{"compound": "P42/mnm ZnF2(100) on I-42d CuBSe2(101)", "method": "r2SCAN+rVV10 with HSE06 band edges", "valence offset (film less substrate) [eV]": -4.16, "conduction offset (film less substrate) [eV]": -0.351}
{"compound": "AlIn5As6", "space_group": "P-31m", "method": "HSE06 hybrid DFT", "density of states within about 0.4 eV of the Fermi level [states/eV per atom]": 0.330, "highest zone-centre vibration of the computed cell [cm⁻¹]": 207.0, "energy of mixing from AlAs and InAs in the P63/mmc structure [meV/atom]": 25.73}
{"compound": "Tm4O4(BO3)Cl", "space_group": "P2_1/c", "system": "V_O center, crystallographic site 4e, x/a = 0.08, y/b = 0.62, z/c = 0.59", "method": "HSE06 hybrid DFT", "remark": "further charges may be stable; 4f levels left out", "transition level above valence band (+2/+1) [eV]": 4.01, "transition level below conduction band (+2/+1) [eV]": 2.53, "transition level above valence band (+1/0) [eV]": 4.53, "transition level below conduction band (+1/0) [eV]": 2.00, "transition level above valence band (0/-1) [eV]": 5.81, "transition level below conduction band (0/-1) [eV]": 0.73}
{"compound": "C4H6AgN3", "space_group": "I-42d", "method": "r2SCAN meta-GGA", "remark": "signs depend on the cell's orientation", "second-harmonic coefficient (d14) [pm/V]": -0.47}